First-principles data

Crystal  Space group  Method  Interband contribution to ε2 at 3 eV  Interband contribution to ε2 at 5 eV
Ga2 Pt1 Ti3  No. 123  DFT-r2SCAN  16  12
La2Pd4InGe3  P-4m2  DFT-r2SCAN  8.4  7.8